| compound | symmetry | theory | plasma frequency [eV] | rms Fermi velocity [×10⁵ m/s] | resistivity times mean free path [×10⁻¹⁶ Ω m²] | lowest plasma frequency [eV] | highest plasma frequency [eV] | resistivity times mean free path along best axis [×10⁻¹⁶ Ω m²] |
|---|---|---|---|---|---|---|---|---|
| monoclinic Bi2 Ca1 In3 | C2/c, No. 15 | r2SCAN+rVV10 | 3.94 | 7.28 | 25.3 | 3.49 | 4.46 | 21.0 |
| tetragonal Cu1 Ni4 Pd5 | P4/mmm, No. 123 | DFT-r2SCAN | 6.03 | 4.04 | 7.62 | 5.47 | 6.29 | 6.29 |